Computed values

When 61.3Al2O3–16.8ZrO2–15.1SiO2–6.7Li2O glass (mol%) is calculated with r2SCAN+rVV10 (remark: a learned potential made the glass), the vibrational entropy at 300 K is 1.67 k_B per atom and the zero-point vibrational energy is 89.3 meV atom⁻¹.
When 82HfO2–18ZrO2 glass (mol%) is calculated with r2SCAN+rVV10 (remark: a learned potential made the glass), the vibrational entropy at 300 K is 2.42 k_B per atom and the zero-point vibrational energy is 67.7 meV atom⁻¹.
When amorphous Hf83W17 oxide is calculated with r2SCAN+rVV10 (remark: a learned potential made the glass), the vibrational entropy at 300 K is 2.49 k_B per atom and the zero-point vibrational energy is 69.0 meV atom⁻¹.
We ran r2SCAN+rVV10 on Zr0.54La0.46O1.493N0.185 glass (remark: a learned potential made the glass) and found that its vibrational entropy at 300 K is 2.71 k_B per atom and its zero-point vibrational energy is 59.1 meV atom⁻¹.
We ran r2SCAN+rVV10 on 58.9Al2O3–28P2O5–13.1SiO2 glass (mol%) (remark: a learned potential made the glass) and found that its vibrational entropy at 300 K is 1.62 k_B per atom and its zero-point vibrational energy is 99.2 meV atom⁻¹.
We ran r2SCAN+rVV10 on Ge13Te52S35 glass (remark: a learned potential made the glass) and found that its vibrational entropy at 300 K is 5.06 k_B per atom and its zero-point vibrational energy is 28.3 meV atom⁻¹.
When amorphous Si69Mg31 oxynitride with 25% N is calculated with r2SCAN+rVV10 (remark: a learned potential made the glass), the vibrational entropy at 300 K is 1.64 k_B per atom and the zero-point vibrational energy is 98.2 meV atom⁻¹.
When Si8Se78Te14 glass is calculated with r2SCAN+rVV10 (remark: a learned potential made the glass), the vibrational entropy at 300 K is 5.27 k_B per atom and the zero-point vibrational energy is 26.4 meV atom⁻¹.
When 51.9ZnO–24.4In2O3–23.7Ga2O3 glass (mol%) is calculated with r2SCAN+rVV10 (remark: a learned potential made the glass), the vibrational entropy at 300 K is 2.65 k_B per atom and the zero-point vibrational energy is 62.8 meV atom⁻¹.
We ran r2SCAN+rVV10 on amorphous InGaZnO4 (remark: a learned potential made the glass) and found that its vibrational entropy at 300 K is 2.63 k_B per atom and its zero-point vibrational energy is 62.9 meV atom⁻¹.
We ran r2SCAN+rVV10 on amorphous Ge9Se75S16 (remark: a learned potential made the glass) and found that its vibrational entropy at 300 K is 5.00 k_B per atom and its zero-point vibrational energy is 28.4 meV atom⁻¹.
When As24Sb24Te29Se23 glass is calculated with r2SCAN+rVV10 (remark: a learned potential made the glass), the vibrational entropy at 300 K is 5.54 k_B per atom and the zero-point vibrational energy is 21.1 meV atom⁻¹.
When Co61Ga20Zr19 glass is calculated with r2SCAN meta-GGA (remark: a learned potential made the glass), the vibrational entropy at 300 K is 4.02 k_B per atom and the zero-point vibrational energy is 31.4 meV atom⁻¹.
When amorphous Co55Fe35B10 is calculated with r2SCAN meta-GGA (remark: a learned potential made the glass), the vibrational entropy at 300 K is 3.30 k_B per atom and the zero-point vibrational energy is 42.7 meV atom⁻¹.
When 58HfO2–30GeO2–12SiO2 glass (mol%) is calculated with r2SCAN+rVV10 (remark: a learned potential made the glass), the vibrational entropy at 300 K is 2.30 k_B per atom and the zero-point vibrational energy is 75.4 meV atom⁻¹.
When Co68P19W13 glass is calculated with r2SCAN meta-GGA (remark: a learned potential made the glass), the vibrational entropy at 300 K is 3.45 k_B per atom and the zero-point vibrational energy is 39.9 meV atom⁻¹.